At the r2SCAN level, V3CP (#62) shows a V-3d N(EF) per eV per V atom of 0.98, a C-2p N(EF) per eV per C atom of 0.11 and a P-3p N(EF) per eV per P atom of 0.082. At the r2SCAN+rVV10 level, the hexagonal YB2 (10-11)/hexagonal Ru (10-11) interface, coincidence cell 3 shows a W_sep of 4.06 J/m^2, a minimum atom–atom distance between film and substrate of 2.09 Å and a contact potential difference Φ(YB2) − Φ(Ru) of -1.68 eV.